Calculated properties

With r²SCAN, we obtain for tetragonal Sr2HfS4 (space group I4/mmm, tetragonal) a conventional cell volume of 361.0 Å³, a number of formula units Z of 2 and a volume per atom of 25.79 Å³.
Calculations on trigonal MoB3As5 (space group P3m1, trigonal) with r²SCAN yield a unit cell volume (Z = 2) of 277.0 Å³.
With GGA-PBEsol, we obtain for rhombohedral ZrMnZn3Cu (space group R3m, rhombohedral) a unit cell volume (hexagonal axes) of 254.6 Å³ and a number of atoms in the cell of 18.
Calculations on tetragonal Sr2HfTiO6 (space group P4/mmm, tetragonal) with GGA-PBE yield a unit cell volume of 133.1 Å³ and a number of atoms in the cell of 10.
Calculations on SrHfZr2N4 (space group R3m) with r²SCAN yield a unit cell volume (hexagonal axes) of 314.2 Å³ and a number of atoms in the cell of 24.
With GGA-PBEsol, we obtain for trigonal In2AlNP2 (space group P3m1, trigonal) a cell volume V (6 atoms) of 120.3 Å³.
With r2SCANh, we obtain for Ag8Al7MoO16 (space group P-3m1) a cell volume V of 362.2 Å³, a number of formula units Z of 1 and a volume per atom of 11.32 Å³.
Calculations on SrHfO3 (space group Imma) with r2SCAN0 yield a unit cell volume of 270.6 Å³ and a number of atoms in the cell of 20.
With PET-OMat-S (machine-learned potential), we obtain for trigonal Be2BiI (space group P3m1, trigonal) (remark: doubtful: it relaxed to a cell whose proportions differ from the given one's by over 8%) a volume of the conventional unit cell (4 atoms) of 114.8 Å³.
Calculations on monoclinic In6BAsP2Sb4 (space group Cm, monoclinic) with PET-MAD-S 1.6 (machine-learned potential) yield a volume of the unit cell (28 atoms) of 792.1 Å³.
With PET-OMAD-S (machine-learned potential), we obtain for tetragonal Ag2GaBS4 (space group I-4, tetragonal) a unit cell volume (Z = 2) of 292.1 Å³.
With GGA-PBEsol, we obtain for tetragonal LuIn2Si (space group P4/mmm, tetragonal) a cell volume (Z = 1) of 83.95 Å³.
Calculations on Mn7W2N9 (space group P21) with r²SCAN yield a conventional cell volume of 449.3 Å³ and a number of atoms in the cell of 36.
Calculations on hexagonal HfNi6Zn (space group P-6m2, hexagonal) with MACE-MPA-0 (machine-learned potential) yield a unit cell volume (8 atoms) of 98.09 Å³ and a volume per atom of 12.26 Å³.
Calculations on hexagonal V4P2O (space group P-6m2, hexagonal) with GGA-PBEsol yield a unit cell volume (7 atoms) of 88.60 Å³.
With r²SCAN, we obtain for Th2Cu (space group I4/mcm) a cell volume V of 305.6 Å³ and a number of atoms in the cell of 12.
With r2SCAN+rVV10, we obtain for hexagonal LiCaC2N (space group P6_3mc, hexagonal) a unit-cell volume (10 atoms) of 126.1 Å³.
With PET-OMat-S (machine-learned potential), we obtain for monoclinic SnPb3S3Se (space group Cm, monoclinic) a unit cell volume of 436.6 Å³ and a number of formula units Z of 2.
Calculations on tetragonal La2Y2O (space group P4/mmm, tetragonal) with r2SCAN+D3(BJ) yield a unit cell volume of 132.3 Å³, a number of atoms in the cell of 5 and a volume per atom of 26.45 Å³.
With r²SCAN, we obtain for monoclinic Pt6Si5 (space group P2_1/m, monoclinic) a conventional cell volume of 336.6 Å³ and a number of atoms in the cell of 22.
With SOGGA, we obtain for SrGeBr6 (space group R-3m) a unit-cell volume (hexagonal axes, 24 atoms) of 852.5 Å³ and a volume per atom of 35.52 Å³.
Calculations on monoclinic Cs3PmBi2Te6 (space group C2/m, monoclinic) with r2SCAN+rVV10 yield a unit cell volume (24 atoms) of 973.7 Å³.
Calculations on tetragonal BaPbGa2Al2Se8 (space group P422, tetragonal) with r²SCAN yield a unit-cell volume (14 atoms) of 390.8 Å³.
With rev-vdW-DF2, we obtain for orthorhombic SnMgSTe (space group Pmn2_1, orthorhombic) a unit-cell volume (Z = 2) of 215.0 Å³.
Calculations on trigonal BaVAsO6 (space group P312, trigonal) with GGA-PBEsol yield a cell volume V (9 atoms) of 124.1 Å³.
Calculations on rhombohedral C3Ge3Si2 (space group R3m, rhombohedral) with GGA-PBEsol yield a conventional cell volume (hexagonal axes, 24 atoms) of 347.6 Å³.
With PBE+D3(BJ), we obtain for orthorhombic SrCuO2 (space group Cmcm, orthorhombic) a unit-cell volume of 233.1 Å³ and a number of formula units Z of 4.
Calculations on hexagonal Ag3Zn (space group P6_3/mmc, hexagonal) with SevenNet-l3i5 (machine-learned potential) yield a unit cell volume (Z = 2) of 137.2 Å³ and a volume per atom of 17.15 Å³.
Calculations on α-quartz GeO2 (space group P3_121, trigonal) with r2SCAN+D4 yield a cell volume V (Z = 3) of 119.9 Å³.
With r²SCAN, we obtain for orthorhombic Ca2Pt2Hg (space group Immm, orthorhombic) a unit cell volume of 222.7 Å³ and a number of atoms in the cell of 10.
Calculations on rhombohedral In3AlP2As2 (space group R3m, rhombohedral) with GGA-PBE yield a volume of the unit cell (hexagonal axes, 24 atoms) of 634.1 Å³.
Calculations on rhombohedral NaTlHg2F6 (space group R3, rhombohedral) with r2SCAN+rVV10 yield a volume of the unit cell (hexagonal axes) of 426.6 Å³ and a number of formula units Z of 3.